At the DFT-PBEsol level, AcMnTeO6 in P-31m (remark: not the ground state) shows a cell volume V (18 atoms) of 256.4 Å³ and a volume per atom of 14.25 Å³.

At the MACE-MPA-0 (machine-learned potential) level, MgIn7La4Pt2Li2 in P1 shows a volume of the unit cell (16 atoms) of 389.3 Å³.

At the r²SCAN+rVV10 level, orthorhombic Ac2RuIn in Pmmn shows a volume of the unit cell (Z = 2) of 244.6 Å³.

At the DFT-r2SCAN level, orthorhombic In4AsSb3 in Amm2 shows a cell volume V of 536.5 Å³, a number of formula units Z of 2 and a volume per atom of 33.53 Å³.

At the r²SCAN+U level, Cs2KCuF6 in Fm-3m shows a cell volume V of 715.6 Å³, a number of formula units Z of 4 and a volume per atom of 17.89 Å³.

At the HSEsol level, MgPdNiIn in F-43m shows a unit cell volume of 242.3 Å³, a number of formula units Z of 4 and a volume per atom of 15.14 Å³.

At the HSEsol level, tetragonal Ag4CdZn7In4Te16 in I-4 shows a unit cell volume of 1962 Å³ and a number of formula units Z of 2.

According to SevenNet-l3i5+D3(BJ) (machine-learned potential), TiSn2S3Se3 in P3m1 has a cell volume V (Z = 1) of 203.3 Å³.

At the DFT-r2SCAN level, monoclinic Ca2N2I in C2/c shows a volume of the conventional unit cell of 402.5 Å³ and a number of atoms in the cell of 20.

According to LAK, orthorhombic LaRh in Cmcm has a cell volume V (Z = 4) of 203.3 Å³.

According to SevenNet-l3i5 (machine-learned potential), MgSnO2 in Cm has a unit cell volume (24 atoms) of 386.0 Å³.

At the DFT-r2SCAN level, tetragonal La2OsO5 in I4/m shows a volume of the unit cell of 483.8 Å³, a number of formula units Z of 4 and a volume per atom of 15.12 Å³.